{"compound": "Zn2Hg2S3Se", "space_group": "Pm", "method": "HSE06", "cell volume V [Å³]": 188.1, "number of formula units Z": 1}
{"compound": "TiAg₃NaTe₄", "space_group": "P4̄3m, #215", "method": "r2SCAN+rVV10", "unit-cell volume (Z = 1) [Å³]": 278.6}
{"compound": "TiPd4Ge3", "space_group": "I4/mmm", "method": "PET-OMat-S (machine-learned potential)", "volume of the unit cell [Å³]": 252.8, "number of atoms in the cell": 16, "volume per atom [Å³]": 15.80}
{"compound": "Mn2NbTe4", "space_group": "C2/m", "method": "PBEsol", "conventional cell volume [Å³]": 316.5, "number of atoms in the cell": 14}
{"compound": "Ge₃Si₂", "space_group": "R3̄m, #166", "method": "HSE06", "unit cell volume (hexagonal axes) [Å³]": 651.3, "number of formula units Z": 6, "volume per atom [Å³]": 21.71}
{"compound": "In₄As₃Bi", "space_group": "Amm2, #38", "method": "GFN1-xTB (tight binding)", "volume of the unit cell [Å³]": 502.6, "number of formula units Z": 2}
{"compound": "Sc₄Y₃LaO₁₂", "space_group": "Pm, #6", "method": "HSE06", "unit cell volume (Z = 1) [Å³]": 249.4, "volume per atom [Å³]": 12.47}
{"compound": "Sn₂BaTe₃", "space_group": "P3̄m1, #164", "method": "PBEsol", "cell volume (6 atoms) [Å³]": 208.3, "volume per atom [Å³]": 34.72}
{"compound": "Zr₃N₂", "space_group": "R3̄m, #166", "method": "PBE", "conventional cell volume (hexagonal axes) [Å³]": 219.4, "number of atoms in the cell": 15}
{"compound": "Hf₂Sc₅KSe₁₂", "space_group": "C2/m, #12", "method": "r2SCAN+rVV10", "unit cell volume (Z = 2) [Å³]": 1071}
{"compound": "MnS₂ (manganese disulphide)", "space_group": "P2₁/c, #14", "method": "r2SCAN", "unit cell volume [Å³]": 162.5, "number of formula units Z": 4}
{"compound": "AlCoCa₂O₅", "space_group": "C2, #5", "method": "r2SCAN+U", "unit cell volume [Å³]": 422.6, "number of formula units Z": 4, "volume per atom [Å³]": 11.74}
{"compound": "fingerite (V₆Cu₁₁O₂₆)", "method": "r2SCAN+U", "unit cell volume [Å³]": 493.2, "number of formula units Z": 1}
{"compound": "Nb₃Ta₃Li₂O₁₆", "space_group": "C2, #5", "method": "PBEsol", "volume of the conventional unit cell [Å³]": 548.0, "number of atoms in the cell": 48}
{"compound": "Bi₂Tl", "space_group": "P6/mmm, #191", "method": "r2SCAN+D3(BJ)", "volume of the unit cell [Å³]": 94.26, "number of formula units Z": 1}
{"compound": "VTiO₃", "space_group": "R3c, #161", "method": "PBEsol", "remark": "not the ground state; doubtful", "volume of the conventional unit cell (hexagonal axes) [Å³]": 295.4, "number of atoms in the cell": 30}
{"compound": "MoHf₂Si₂", "space_group": "C2/m, #12", "method": "PBEsol", "unit-cell volume (Z = 4) [Å³]": 334.1}
{"compound": "ZnIrNi₂N", "space_group": "P4/mmm, #123", "method": "r2SCAN", "unit cell volume [Å³]": 56.85, "number of formula units Z": 1, "volume per atom [Å³]": 11.37}
{"compound": "Mo₄Ti₃", "space_group": "I4/mmm, #139", "method": "PBEsol", "cell volume V (Z = 2) [Å³]": 217.7}
{"compound": "Ca₂SrBaP₂O", "space_group": "I4mm, #107", "method": "HSE06", "unit cell volume (14 atoms) [Å³]": 344.6, "volume per atom [Å³]": 24.61}
{"compound": "CsPbCl3", "space_group": "Cmcm", "method": "PET-OMat-S (machine-learned potential)", "unit cell volume [Å³]": 714.2, "number of formula units Z": 4}
{"compound": "fcc elemental ruthenium", "method": "PET-OMAD-S (machine-learned potential)", "unit cell volume [Å³]": 53.49, "number of atoms in the cell": 4, "volume per atom [Å³]": 13.37}
{"compound": "ZrGeSb", "space_group": "P4/nmm", "method": "r2SCAN", "volume of the unit cell [Å³]": 127.2, "number of atoms in the cell": 6}
{"compound": "Ni₆TiSi₄", "space_group": "P6̄m2, #187", "method": "r2SCAN", "unit-cell volume [Å³]": 129.0, "number of formula units Z": 1}